First-principles data

Crystal	Space group	Method	Result
tetragonal WMoC	I4$_1$md	r2SCAN	cell volume V 147.5 Å³; number of formula units Z 4
monoclinic NaInZrSe$_3$	P2$_1$/m	PBEsol	volume of the conventional unit cell (12 atoms) 293.4 Å³
tetragonal Ga$_4$Bi$_3$Sb	I$\bar{4}$2m	r²SCAN+rVV10	volume of the unit cell (16 atoms) 491.2 Å³
monoclinic Na$_4$VCr$_3$O$_8$	C2/m	PBE+U	unit cell volume (Z = 2) 346.2 Å³
orthorhombic BaHgSe$_2$	Pmc2$_1$	revTPSS	volume of the conventional unit cell 501.9 Å³; number of formula units Z 4
ZrNi2Zn3	P6/mmm	r2SCAN	unit-cell volume (Z = 1) 84.20 Å³
tetragonal Ni$_{12}$AlAs$_3$	P4/mmm	PBEsol	volume of the unit cell (16 atoms) 176.4 Å³
tetragonal Al$_2$MoO$_6$	P4$_2$/mnm	HSE06	cell volume V 171.4 Å³; number of atoms in the cell 18
orthorhombic Y$_2$Zr$_2$Ir$_4$AlGa	C222	PBEsol	conventional cell volume (20 atoms) 387.9 Å³
orthorhombic Sn$_2$GeSi	Pmm2	PET-OMat-S (machine-learned potential)	cell volume V (4 atoms) 115.4 Å³
orthorhombic HgSnSeTe	Ima2	PET-MAD-S 1.6 (machine-learned potential)	unit cell volume (Z = 4) 476.7 Å³
Mg2Si2GeO8	C2	AM05	cell volume 248.3 Å³; number of atoms in the cell 26
SrLa	P-6m2	PBEsol	unit cell volume 82.81 Å³; number of formula units Z 1
cubic KMgH$_3$	Pm$\bar{3}$m	r2SCAN	volume of the conventional unit cell 63.65 Å³; number of formula units Z 1
L10 AuCu	-	PET-OMat-S (machine-learned potential)	volume of the conventional unit cell (Z = 1) 29.77 Å³
tetragonal UBO$_4$	I4$_1$/amd	r²SCAN+U	cell volume V 257.0 Å³; number of atoms in the cell 24